Calculated properties

platinum(II) sulfate (PtSO4) (space group No. 82) | GGA-PBEsol | softest optical mode frequency at q = 0 (negative if unstable) 173.9 1/cm | orientationally averaged electronic relative permittivity εr,∞ 4.825 | long-wavelength index of refraction (isotropic average) 2.196
Pt2CuIn (space group No. 225) | BEEF-vdW | softest optical mode frequency at q = 0 (negative if unstable) 85.25 1/cm
Ni2AlSi2 (space group No. 164) | GGA-PBEsol | softest optical mode frequency at q = 0 (negative if unstable) 100.2 1/cm
Sn2P2Te5 (space group No. 164), in the unit cell of Ge2P2Te5 | DFT-LDA | softest optical mode frequency at q = 0 (negative if unstable) 45.60 1/cm
calcium orthostannate (Ca2SnO4) (space group No. 55), biaxial ε∥ = -1.5%, (001) plane | HSE | softest optical mode frequency at q = 0 (negative if unstable) 109.5 1/cm
Ba2Bi (space group No. 139) | PET-MAD-S 1.6 (machine-learned potential) | softest optical mode frequency at q = 0 (negative if unstable) 42.13 1/cm
Pd3Zn (space group Pm-3m), -1.5% biaxial strain in the (001) plane | HSE12 | softest optical mode frequency at q = 0 (negative if unstable) 121.0 1/cm
Sb3AsS2Se4 (space group No. 8) | MACE-MPA-0+D3(BJ) (machine-learned potential) | softest optical mode frequency at q = 0 (negative if unstable) 41.18 1/cm